Calculated properties

PBEsol gives PbBi2HfO6 [R3] a formation energy of -1.9 eV/atom.
r2SCAN+rVV10 gives tetragonal La8SiAs5 [I-4, tetragonal] a formation energy of -1.4 eV/atom.
r²SCAN predicts that monoclinic NiPdSi2 [P21/m, monoclinic] has a formation energy of -0.5 eV/atom.
r2SCAN+rVV10 predicts that monoclinic BaAg2SiTe2S2 [C2, monoclinic] has a formation energy of -0.8 eV/atom.
r2SCAN+U gives monoclinic AgFeGe2O6 [C2/c, monoclinic] a formation energy of -1.6 eV/atom.
r2SCAN+rVV10 gives monoclinic Cr(NH3)4ICl2 [C2/m, monoclinic] a formation energy of -0.7 eV/atom.
r²SCAN predicts that tetragonal Ba5Ag3 [P4/ncc, tetragonal] has a formation energy of -0.2 eV/atom.
r²SCAN gives orthorhombic TiMn6Al5 [Immm, orthorhombic] a formation energy of -0.3 eV/atom.
r2SCAN+rVV10 gives monoclinic Sn31MoSe32 [Cm, monoclinic] a formation energy of -0.4 eV/atom.
r²SCAN predicts that orthorhombic Ti2Ni3Ir3 [Pmmm, orthorhombic] has a formation energy of -0.6 eV/atom.
HSE06+D3 gives B2O3 [P212121] a formation energy of -2.5 eV/atom. Measurements on B2O3 (amorphous) find a formation enthalpy of -297.6 kcal/mol (298 K, glass).
LDA gives tetragonal CdZn4Te4S [I-4, tetragonal] a formation energy of -0.5 eV/atom.
r²SCAN predicts that orthorhombic Cs2BiWO4(PO4) [Ibca, orthorhombic] has a formation energy of -2.3 eV/atom.
r²SCAN gives monoclinic LiTl3O2 [C2/m, monoclinic] a formation energy of -1.0 eV/atom.
r²SCAN gives cubic Ba4AgZr3O12 [Im-3m, cubic] a formation energy of -3.0 eV/atom.
r2SCAN+rVV10 gives triclinic C32H34B2N4O4 [P-1, triclinic] a formation energy of -0.2 eV/atom.